[r2SCAN] PdLi₂Br₆ (P3̄1m): field gradient Vzz at Br = 54.59 10²¹ V/m², asymmetry η of the gradient at Br = 0.09, quadrupole resonance frequency of ⁷⁹Br = 204.0 MHz, quadrupole coupling of ⁷⁹Br = 407.5 MHz